Calculated properties

When a nearest-neighbor C_Si–Mg_Si pair in beta-silicon nitride is calculated with DFT-r2SCAN, the (0/−) level relative to the valence band maximum is 1.12 eV and the (−/2−) level relative to the valence band maximum is 1.66 eV.

We ran r2SCAN with HSE06 band edges on the point defect V_O in GeSe2O6 in Pa-3 and found that its (−/2−) level relative to the valence band maximum is 4.76 eV and its (−/2−) level's depth below the conduction band minimum is 0.33 eV.